First-principles data

amorphous Si29In20Te51 by r²SCAN+rVV10 (remark: a learned potential made the glass; its conductivities tend to be high) → Cahill-Pohl minimum thermal conductivity at 300 K 0.29 W/(m·K), Cahill-Pohl minimum thermal conductivity at high temperature 0.30 W/(m·K), speed of sound (longitudinal) 2.62 km s⁻¹, transverse elastic wave velocity 1.45 km s⁻¹
amorphous Ge26As5Te44Se25 by r²SCAN+rVV10 (remark: a learned potential made the glass; its conductivities tend to be high) → Cahill-Pohl minimum thermal conductivity at 300 K 0.26 W/(m·K), Cahill-Pohl minimum thermal conductivity at high temperature 0.26 W/(m·K), speed of sound (longitudinal) 2.26 km s⁻¹, transverse elastic wave velocity 1.26 km s⁻¹